Task: estimate the PBE0 result for Ba3Mo2O9 (#167).
Answer: PBE0 band gap 4.98 eV

Q: What does PBE0 give for Li3Ni4SbO8 (#12)?
A: The PBE0 band gap is 4.03 eV.